compound & symmetry & method & elastic constant (C11) [GPa] & elastic constant (C12) [GPa] & elastic constant (C13) [GPa] & elastic constant (C44) [GPa] \\
\hline
PtPdCo$_2$Si$_2$ & P4mm, tetragonal & r²SCAN & 283 & 166 & 182 & 64.6 \\